Simulation summary

Cu2HgSiSe4(010) [Pmn21] on a CeO2(111) [Fm-3m] substrate / r2SCAN+rVV10 / work of separation: 0.68 J/m² / shortest distance across: 1.93 Å / interface dipole: 0.33 eV